Computed values

DFT (r2SCAN) predicts that strontium zinc silicide (SrZnSi₂) (#63) has a ΔH_f of -0.34 eV per atom.

r2SCAN with HSE06 band edges gives a N dopant on an O site in YBaKSi₂O₇ (#14) (4e (0.18, 0.7, 0.76)) (remark: further charges may be stable) a (0/-) level relative to the valence band maximum of 2.69 eV and a (0/-) level's depth below the conduction band minimum of 3.80 eV.